{"compound": "tetragonal AgCuIn10S16", "space_group": "P-4m2, no. 115", "method": "r2SCAN", "EFG tensor eigenvalue Vzz for Ag [×10²¹ V/m²]": -1.15, "EFG asymmetry (Ag)": 0.00, "EFG tensor eigenvalue Vzz for Cu [×10²¹ V/m²]": 0.51, "EFG asymmetry (Cu)": 0.00, "magnitude of CQ(Cu) [MHz]": 2.71, "highest-frequency Cu NQR line [MHz]": 1.35}